Sn2GeSi5 (Cm)
functional: DFT (PBEsol)
cell volume V: 377.2 Å³
number of atoms in the cell: 16

Ba2AuBi (Fm-3m, #225)
functional: r2SCAN meta-GGA
cell volume V: 582.9 Å³
number of formula units Z: 4

Ce2Ag8Al9 (R-3m, #166)
functional: DFT (PBE)
cell volume V (hexagonal axes, 57 atoms): 1053 Å³

YInOSe (R3m)
functional: MACE-MPA-0 (machine-learned potential)
cell volume V (hexagonal axes, Z = 3): 281.5 Å³
volume per atom: 23.46 Å³

PbHgTe2 (C2/m, #12)
functional: PET-OMat-S (machine-learned potential)
cell volume V: 837.9 Å³
number of atoms in the cell: 24

Ni2MnFe (P4/mmm, #123)
functional: PET-OMat-S (machine-learned potential)
cell volume V: 44.94 Å³
number of formula units Z: 1

MgAgAs (F-43m)
functional: r2SCAN meta-GGA
cell volume V (12 atoms): 248.2 Å³

Sc2ZnGa5 (Pbam, #55)
functional: r2SCAN meta-GGA
cell volume V: 265.8 Å³
number of atoms in the cell: 16

TiMoN2 (P-3m1)
functional: DFT (PBE)
cell volume V (4 atoms): 39.86 Å³

PrGdOs2P2O2 (P4mm, #99)
functional: r2SCAN meta-GGA
cell volume V: 132.8 Å³
number of atoms in the cell: 8

Nb3Ti2Mo2 (R-3m, #166)
functional: r2SCAN meta-GGA
cell volume V (hexagonal axes): 354.4 Å³
number of atoms in the cell: 21
volume per atom: 16.88 Å³

InGa2PBi2 (P3m1, #156)
functional: r2SCAN meta-GGA
cell volume V (Z = 1): 179.3 Å³
volume per atom: 29.88 Å³